Simulation summary

r2SCAN+rVV10 run on orthorhombic GaAuLa2Se5 in Cmc21, No. 36 finished: electron mass (along a) = 0.18 m_e, electron mass (along b) = 0.28 m_e, electron mass (along c) = 0.31 m_e
r2SCAN+U and HSE06 run on orthorhombic CoCs2SiO4 in Cmc21, No. 36 (remark: signs depend on the cell's orientation) finished: piezoelectric stress coefficient (e15) = -0.04 C/m², piezoelectric stress coefficient (e24) = 0.02 C/m², piezoelectric stress coefficient (e31) = 0.07 C/m², piezoelectric stress coefficient (e32) = 0.02 C/m², piezoelectric stress coefficient (e33) = -0.01 C/m²
r2SCAN+rVV10 run on SnSbBS4 in P21 finished: mean phonon frequency (Sn) = 87 cm-1, mean phonon frequency (Sb) = 112 cm-1, mean phonon frequency (B) = 646 cm-1, mean phonon frequency (S) = 240 cm-1
SevenNet-0 (machine-learned potential) run on SrNiRuSi2 in I-4m2 finished: formation energy = -0.67 eV/atom
HSE06 hybrid DFT run on trigonal RbK3Se2O6 in P-3, No. 147 finished: computed band gap = 5.67 eV
r2SCAN+D3(BJ)-ATM run on tetragonal Au4Ti in I4/m, No. 87, biaxial ε∥ = +0.8%, (110) plane finished: volume = 16.9 Å³/atom
r2SCAN meta-GGA run on HfRh4Zn2In in P4/mmm finished: bulk modulus = 191 GPa
HSE06 hybrid DFT run on monoclinic HgCdSe2 in Cm, No. 8, biaxial ε∥ = -0.75%, (001) plane finished: computed band gap = 0.68 eV
r2SCAN meta-GGA run on monoclinic Al2Cr3Ge4(201) slab in C2, No. 5 finished: work function = 4.38 eV
r2SCAN meta-GGA run on HfCu4ZnAl2 in R-3m finished: interband ε2 (0.5 eV) = 45, interband ε2 (0.75 eV) = 36, interband ε2 (1 eV) = 30, interband ε2 (1.25 eV) = 29, interband ε2 (1.5 eV) = 25, interband ε2 (2 eV) = 17
HSE06 hybrid DFT run on orthorhombic Bi2Ag4O5 in Pnna, No. 52, free carriers (electrons) finished: Seebeck coefficient at 900 K (doping 1e+18 per cm³) = -703 μV/K, Seebeck coefficient at 900 K (doping 1e+19 per cm³) = -505 μV/K, Seebeck coefficient at 900 K (doping 1e+20 per cm³) = -307 μV/K, Seebeck coefficient at 900 K (doping 1e+21 per cm³) = -118 μV/K
r2SCAN+D3(BJ) run on rhombohedral Ga2MgSr in R3m, No. 160 finished: density of states within about 0.2 eV of the Fermi level = 0.442 states/eV per atom, mean Fermi velocity = 4.809 10⁵ m/s